Ti₃FeNi₂ (space group Cmmm) | DFT (r2SCAN) | avg. spin mag. moment per Fe integration sphere 1.71 μ_B